Within r²SCAN+rVV10, K3SnTe3 (P21/c, no. 14) is found to have a 44 component of the elastic stiffness tensor in Voigt notation of 8.0 GPa, a 55 component of the elastic stiffness tensor in Voigt notation of 10.2 GPa, a 66 component of the elastic stiffness tensor in Voigt notation of 9.0 GPa, a 15 component of the elastic stiffness tensor in Voigt notation of 0.9 GPa, a 25 component of the elastic stiffness tensor in Voigt notation of 0.1 GPa and a 35 component of the elastic stiffness tensor in Voigt notation of 2.7 GPa.
Within r²SCAN, Ba2SrGa2 (Immm, no. 71) (remark: elastically unstable) is found to have a 44 component of the elastic stiffness tensor in Voigt notation of -0.8 GPa, a 55 component of the elastic stiffness tensor in Voigt notation of 21.3 GPa and a 66 component of the elastic stiffness tensor in Voigt notation of 6.5 GPa.
TiCl3 (C2/m) was studied in r²SCAN+U+rVV10, where its 46 component of the elastic stiffness tensor in Voigt notation equals -0.8 GPa.
Within r²SCAN, Cu3AsSe4 (Pmn21, no. 31) is found to have a 44 component of the elastic stiffness tensor in Voigt notation of 23.4 GPa, a 55 component of the elastic stiffness tensor in Voigt notation of 23.0 GPa and a 66 component of the elastic stiffness tensor in Voigt notation of 26.4 GPa.
Y4Mg5Ni2 (P2/m, no. 10) was studied in r²SCAN, where its 44 component of the elastic stiffness tensor in Voigt notation equals 23.1 GPa, its 55 component of the elastic stiffness tensor in Voigt notation equals 18.9 GPa, its 66 component of the elastic stiffness tensor in Voigt notation equals 9.2 GPa, its 15 component of the elastic stiffness tensor in Voigt notation equals -5.2 GPa, its 25 component of the elastic stiffness tensor in Voigt notation equals 6.2 GPa and its 35 component of the elastic stiffness tensor in Voigt notation equals 6.1 GPa.
Within r²SCAN, LaMoBO6 (P21, no. 4) is found to have a 46 component of the elastic stiffness tensor in Voigt notation of 3.8 GPa.
Within r²SCAN, NbRu3Si2 (P4/mmm, no. 123) is found to have a 11 component of the elastic stiffness tensor in Voigt notation of 461 GPa, a 12 component of the elastic stiffness tensor in Voigt notation of 149 GPa, a 13 component of the elastic stiffness tensor in Voigt notation of 199 GPa, a 33 component of the elastic stiffness tensor in Voigt notation of 403 GPa, a 44 component of the elastic stiffness tensor in Voigt notation of 87.2 GPa and a 66 component of the elastic stiffness tensor in Voigt notation of 85.0 GPa.
Within r²SCAN, Sc3IrB7 (Cmcm, no. 63) is found to have a 44 component of the elastic stiffness tensor in Voigt notation of 195 GPa, a 55 component of the elastic stiffness tensor in Voigt notation of 196 GPa and a 66 component of the elastic stiffness tensor in Voigt notation of 183 GPa.
CaMg2BiP (P3m1, no. 156) was studied in r²SCAN+rVV10, where its 11 component of the elastic stiffness tensor in Voigt notation equals 93.6 GPa, its 12 component of the elastic stiffness tensor in Voigt notation equals 35.2 GPa, its 13 component of the elastic stiffness tensor in Voigt notation equals 25.7 GPa, its 33 component of the elastic stiffness tensor in Voigt notation equals 84.6 GPa, its 44 component of the elastic stiffness tensor in Voigt notation equals 38.3 GPa and its 14 component of the elastic stiffness tensor in Voigt notation equals 0.8 GPa.
Within r²SCAN+rVV10, CsYZnTe3 (Cmcm, no. 63) is found to have a 11 component of the elastic stiffness tensor in Voigt notation of 55.1 GPa, a 12 component of the elastic stiffness tensor in Voigt notation of 13.6 GPa, a 13 component of the elastic stiffness tensor in Voigt notation of 8.9 GPa, a 22 component of the elastic stiffness tensor in Voigt notation of 28.1 GPa, a 23 component of the elastic stiffness tensor in Voigt notation of 10.6 GPa and a 33 component of the elastic stiffness tensor in Voigt notation of 68.0 GPa.
DyTl3 (Pm-3m, no. 221) was studied in r²SCAN, where its 11 component of the elastic stiffness tensor in Voigt notation equals 73.7 GPa, its 12 component of the elastic stiffness tensor in Voigt notation equals 46.8 GPa and its 44 component of the elastic stiffness tensor in Voigt notation equals 21.9 GPa.
Within r²SCAN, CaZn2F6 (C2/m, no. 12) is found to have a 11 component of the elastic stiffness tensor in Voigt notation of 102 GPa, a 12 component of the elastic stiffness tensor in Voigt notation of 52.0 GPa, a 13 component of the elastic stiffness tensor in Voigt notation of 55.4 GPa, a 22 component of the elastic stiffness tensor in Voigt notation of 132 GPa, a 23 component of the elastic stiffness tensor in Voigt notation of 36.9 GPa and a 33 component of the elastic stiffness tensor in Voigt notation of 95.1 GPa.
niobium monoxide (Pm-3m, no. 221) was studied in r²SCAN, where its 11 component of the elastic stiffness tensor in Voigt notation equals 565 GPa, its 12 component of the elastic stiffness tensor in Voigt notation equals 108 GPa and its 44 component of the elastic stiffness tensor in Voigt notation equals 123 GPa.
Within r²SCAN, Ca3Ta4O12F2 (R-3m, no. 166) is found to have a 11 component of the elastic stiffness tensor in Voigt notation of 285 GPa, a 12 component of the elastic stiffness tensor in Voigt notation of 75.1 GPa, a 13 component of the elastic stiffness tensor in Voigt notation of 75.7 GPa, a 33 component of the elastic stiffness tensor in Voigt notation of 273 GPa, a 44 component of the elastic stiffness tensor in Voigt notation of 90.0 GPa and a 14 component of the elastic stiffness tensor in Voigt notation of 10.6 GPa.
AgRhO3 (Pmma, no. 51) was studied in r²SCAN, where its 11 component of the elastic stiffness tensor in Voigt notation equals 298 GPa, its 12 component of the elastic stiffness tensor in Voigt notation equals 86.5 GPa, its 13 component of the elastic stiffness tensor in Voigt notation equals 129 GPa, its 22 component of the elastic stiffness tensor in Voigt notation equals 252 GPa, its 23 component of the elastic stiffness tensor in Voigt notation equals 115 GPa and its 33 component of the elastic stiffness tensor in Voigt notation equals 240 GPa.
Within r²SCAN, Zr6Ga2C (P21/c, no. 14) is found to have a 11 component of the elastic stiffness tensor in Voigt notation of 164 GPa, a 12 component of the elastic stiffness tensor in Voigt notation of 72.9 GPa, a 13 component of the elastic stiffness tensor in Voigt notation of 67.4 GPa, a 22 component of the elastic stiffness tensor in Voigt notation of 162 GPa, a 23 component of the elastic stiffness tensor in Voigt notation of 89.4 GPa and a 33 component of the elastic stiffness tensor in Voigt notation of 178 GPa.
Within r²SCAN, CsIO4 (Pnma) is found to have a 44 component of the elastic stiffness tensor in Voigt notation of 4.9 GPa, a 55 component of the elastic stiffness tensor in Voigt notation of 8.9 GPa and a 66 component of the elastic stiffness tensor in Voigt notation of 9.0 GPa.
CaFe2AsP (I4mm, no. 107) was studied in r²SCAN, where its 11 component of the elastic stiffness tensor in Voigt notation equals 140 GPa, its 12 component of the elastic stiffness tensor in Voigt notation equals 39.7 GPa, its 13 component of the elastic stiffness tensor in Voigt notation equals 38.2 GPa, its 33 component of the elastic stiffness tensor in Voigt notation equals 69.6 GPa, its 44 component of the elastic stiffness tensor in Voigt notation equals 20.3 GPa and its 66 component of the elastic stiffness tensor in Voigt notation equals 55.2 GPa.
Within r²SCAN+rVV10, La6AgTe5 (C2/m) is found to have a 46 component of the elastic stiffness tensor in Voigt notation of 20.3 GPa.
Within r²SCAN, Ba2YRuO6 (Fm-3m) is found to have a 11 component of the elastic stiffness tensor in Voigt notation of 299 GPa, a 12 component of the elastic stiffness tensor in Voigt notation of 74.4 GPa and a 44 component of the elastic stiffness tensor in Voigt notation of 68.5 GPa.
Within r²SCAN, SrAu3Al2 (Pnma) is found to have a 11 component of the elastic stiffness tensor in Voigt notation of 130 GPa, a 12 component of the elastic stiffness tensor in Voigt notation of 58.1 GPa, a 13 component of the elastic stiffness tensor in Voigt notation of 65.2 GPa, a 22 component of the elastic stiffness tensor in Voigt notation of 138 GPa, a 23 component of the elastic stiffness tensor in Voigt notation of 54.4 GPa and a 33 component of the elastic stiffness tensor in Voigt notation of 126 GPa.
Within r²SCAN, Ba4TiN4 (P-1) is found to have a 44 component of the elastic stiffness tensor in Voigt notation of 20.3 GPa, a 55 component of the elastic stiffness tensor in Voigt notation of 22.0 GPa, a 66 component of the elastic stiffness tensor in Voigt notation of 20.7 GPa, a 14 component of the elastic stiffness tensor in Voigt notation of -6.0 GPa, a 15 component of the elastic stiffness tensor in Voigt notation of 15.2 GPa and a 16 component of the elastic stiffness tensor in Voigt notation of -9.7 GPa.
Within r²SCAN, Ca3Pt2As4 (C2/m) is found to have a 11 component of the elastic stiffness tensor in Voigt notation of 105 GPa, a 12 component of the elastic stiffness tensor in Voigt notation of 51.7 GPa, a 13 component of the elastic stiffness tensor in Voigt notation of 63.1 GPa, a 22 component of the elastic stiffness tensor in Voigt notation of 193 GPa, a 23 component of the elastic stiffness tensor in Voigt notation of 55.0 GPa and a 33 component of the elastic stiffness tensor in Voigt notation of 119 GPa.
Within r²SCAN+U, sodium iron double molybdate (C2/c, no. 15) is found to have a 11 component of the elastic stiffness tensor in Voigt notation of 120 GPa, a 12 component of the elastic stiffness tensor in Voigt notation of 36.5 GPa, a 13 component of the elastic stiffness tensor in Voigt notation of 27.1 GPa, a 22 component of the elastic stiffness tensor in Voigt notation of 59.3 GPa, a 23 component of the elastic stiffness tensor in Voigt notation of 22.7 GPa and a 33 component of the elastic stiffness tensor in Voigt notation of 47.6 GPa.